Simulation summary

r2SCAN+rVV10 gives BaSc$_{2}$Te$_{4}$ (Pnma, no. 62) a C11 of 84.4 GPa, a C12 of 26.0 GPa, a C13 of 31.3 GPa, a C22 of 80.4 GPa, a C23 of 35.3 GPa and a C33 of 83.3 GPa. r2SCAN gives ordered In$_{0.25}$Ga$_{0.75}$N (Cm, no. 8) (at 600 kelvin) a phonon thermal conductivity along the a axis of 29 W/(m·K), a lattice contribution to the b-axis thermal conductivity of 40 W/(m·K) and a κ$_{ph}$ ∥ c of 32 W/(m·K). r2SCAN+rVV10 predicts that monoclinic TaAs$_{2}$(20$\bar{1}$) on top of orthorhombic perovskite BaTiO$_{3}$(010) has a shortest interatomic distance across the interface of 1.87 Å and an interface dipole (ID) of 1.59 eV. r2SCAN+rVV10 predicts that a randomly substituted solid solution of ZnTeS (24.4% S) (F$\bar{4}$3m, no. 216) has an energy of mixing of 35.6 meV per atom, a ΔH$_{mix}$/[x(1 − x)] of 0.385 eV per shared site, a D$_{calc}$ of 5.48 g/cm^3 and a V/V$_{Vegard}$ − 1 of -0.2 %.